Calculated properties

inverse spinel Zn2SnO4 in Imma, (211) surface / r2SCAN meta-GGA / surface energy: 1.25 J/m^2
cubic tantalum germanide TaGe(111) surface in P213, cubic / r2SCAN meta-GGA / surface energy: 2.11 J/m^2
monoclinic Au-Cu-Al compound Au2Cu3Al2(001) surface in C2/m, monoclinic, 12.6 Å thick layer / r²SCAN+SOC (remark: doubtful: it includes the strain energy of another functional's geometry) / surface energy: 1.27 J/m^2
rhombohedral titanium vanadium nitride TiV2N3(01-18) surface in R-3m, rhombohedral / r2SCAN meta-GGA / surface energy: 1.66 J/m^2
orthorhombic Ti3O3N2(100) surface in Cmcm, orthorhombic, terminated by Ti3O3N2 over Ti3O3N2 / r2SCAN meta-GGA / surface energy: 1.07 J/m^2
Ba2Cu3O4Cl2 in I4/mmm, (101) surface, ending in half a plane of Cu over Ba / r2SCAN meta-GGA / surface energy: 0.86 J/m^2
monoclinic PdSe2O5(310) surface in C2/c, monoclinic, terminated by Se (out of SeO2) over 2 O, O, 2 O (out of SeO2) and Pd2Se2 / r²SCAN+rVV10 / surface energy: 0.30 J/m^2
orthorhombic Ba-Ga compound Ba5Ga2(201) surface in Ibam, orthorhombic / r²SCAN+rVV10 / surface energy: 0.49 J/m^2
AgCdBeBS4 in I-4, (100) surface / r²SCAN+rVV10 / surface energy: 0.90 J/m^2
cubic radium niobium oxide RaNbO3(111) surface in Pm-3m, cubic / r2SCAN meta-GGA / surface energy: 1.38 J/m^2
monoclinic iron titanium oxide Fe2TiO5(11-2) surface in C2/c, monoclinic / r2SCAN meta-GGA / surface energy: 0.99 J/m^2
wurtz-kesterite Ag2CdSnS4(010) surface, terminated by AgCdS2 over SnS / r²SCAN+rVV10 / surface energy: 0.39 J/m^2
tetragonal Sc-Fe-Al compound Sc4FeAl3(110) surface in P4/mmm, tetragonal, 11.3 Å thick layer / r2SCAN meta-GGA (remark: doubtful: it includes the strain energy of another functional's geometry) / surface energy: 1.66 J/m^2
orthorhombic ordered Hf1.5Ti0.5N(113) surface in Amm2, orthorhombic / r2SCAN meta-GGA / surface energy: 2.44 J/m^2
K2Ni3Se4 in Fddd, (010) surface, 10.4 Å film / GGA-PBEsol / surface energy: 0.77 J/m^2
tetragonal tantalum arsenide TaAs2(001) surface in I4/mmm, tetragonal, 8.5 Å thick layer / HSE06 hybrid DFT (remark: doubtful: it includes the strain energy of another functional's geometry) / surface energy: 0.61 J/m^2
Ta3CN in R3m, (01-18) surface / GGA-PBEsol / surface energy: 2.33 J/m^2
NbMo2Tc3 in P-3m1, (02-21) surface / r²SCAN+rVV10 / surface energy: 3.32 J/m^2
orthorhombic calcium aluminum sulfide CaAl2S4(131) surface in Fddd, orthorhombic / r2SCAN meta-GGA / surface energy: 0.54 J/m^2
rhombohedral Ba2NiTe3O12(11-23) surface in R-3m, rhombohedral / r²SCAN+U (remark: may be polar) / surface energy: 0.92 J/m^2
ScGa3N4 in Cm, (31-3) surface / r2SCAN meta-GGA / surface energy: 1.64 J/m^2
BTe in P63/mmc, (0001) surface / r²SCAN+rVV10 / surface energy: 0.14 J/m^2
monoclinic Cd31SnSe24S8(110) surface in Cm, monoclinic / r2SCAN meta-GGA / surface energy: 0.30 J/m^2
trigonal Yb2O2Se(10-10) surface in P-3m1, trigonal, terminated by a half layer of Se over YbO / r2SCAN meta-GGA / surface energy: 1.13 J/m^2
chalcopyrite CdGeAs2(110) surface in I-42d, tetragonal, terminated by As over CdGe / r²SCAN+rVV10 / surface energy: 0.70 J/m^2
B33 ZrNi(001) surface in Cmcm, orthorhombic, terminated by ZrNi over ZrNi / r2SCAN meta-GGA / surface energy: 2.07 J/m^2
triclinic Gd(C6H4O3N)(SO4)·2H2O(001) surface in P-1, triclinic / r²SCAN+rVV10 (remark: perhaps lowered by a distortion) / surface energy: 0.31 J/m^2
Y4CuZn2Ga in R-3m, (11-20) surface, 4.9 Å film / MACE-MPA-0 (machine-learned potential) / surface energy: 0.95 J/m^2
luzonite-type In0.25Ga0.75As(210) surface / r²SCAN+rVV10 / surface energy: 0.99 J/m^2
hexagonal La-Mg-Ag compound LaMg6Ag4(0001) surface in P-6m2, hexagonal / r2SCAN meta-GGA / surface energy: 0.93 J/m^2
orthorhombic magnesium aluminum chromium oxide MgAlCrO4(013) surface in Imma, orthorhombic, terminated by a half layer of Cr over 2 O / r²SCAN+U / surface energy: 2.09 J/m^2
cubic francium potassium arsenide FrK2As(110) surface in Fm-3m, cubic, 5.9 Å thick layer / HISS (remark: doubtful: it includes the strain energy of another functional's geometry) / surface energy: 0.15 J/m^2